When CaF6GaLi (space group P-31c) is calculated with r²SCAN (remark: without LO-TO splitting), the highest phonon wavenumber at q = 0 (without LO–TO splitting) is 587 1/cm. When Cs2Ca2Be3F12 (space group P213) is calculated with HSE06, the calculated smallest valence-to-conduction band separation at the same k-point is 9.43 eV and the calculated fundamental gap including spin–orbit effects is 9.43 eV. We ran r2SCAN+rVV10 on CuF12Ta2 (space group P-1) and found that its upper limit of the phonon spectrum is 744 1/cm, its highest long-wavelength LO phonon frequency ωLO is 743 1/cm, its centroid of the phonon DOS is 297 1/cm, its first-moment Debye temperature is 569 K, its largest frequency gap in the phonon band structure is 37 1/cm and its ZPE is 55.2 meV/atom. When Hf3Mo2Pd (space group Cmmm) is calculated with r²SCAN, the (ρλ)_max (worst transport axis) is 11.1 ×10⁻¹⁶ Ω m².